CrP2O7 (P21)
functional: r2SCAN+U, with HSE06's ε∞
highest piezoelectric coupling k² for thickness-longitudinal vibration: 1.3 %
largest g33 over all crystal orientations: 49.4 mV m/N
largest ratio of the squared effective piezoelectric coefficient e31,f to the absolute permittivity: 2.4 GPa
highest piezoelectric coupling k² for thickness-shear vibration: 1.9 %